DFT results

crystal; space group; functional; remark; total magnetic moment per formula unit [μB]
intermetallic La3Co; Pnma, #62; DFT (r2SCAN); -; 0.45
K2AuAlAs2; Pmma; DFT (r2SCAN); -; 0.00
EuPt2As2 (europium platinum arsenide); P4/nmm, #129; PBE+U; -; 0.00
PtTiTe4; P2/m; DFT (r2SCAN); the magnetic order is undecided; 0.13
Co6Al5Si (cobalt aluminum silicide); Cmmm, #65; DFT (r2SCAN); -; 0.00
Ga4Se3S; P-6m2, #187; HSE06+D3; -; 0.00
Co3Ni3N2; P321; DFT (PBEsol); the magnetic order is undecided; 0.00
Ta3WTe2; P4mm; r²SCAN+rVV10; -; 0.00
KPu4Cl12 (potassium plutonium chloride); Im-3, #204; r²SCAN+rVV10; -; 21.00
SmBi3O6 (samarium bismuth oxide); Pa-3, #205; DFT (r2SCAN); 4f moments left out; 0.00
Rb2BiCl4F; Cmcm, #63; r²SCAN+rVV10; -; 0.00
EuRhSi (europium rhodium silicide); I4_1md, #109; DFT (r2SCAN); -; 0.00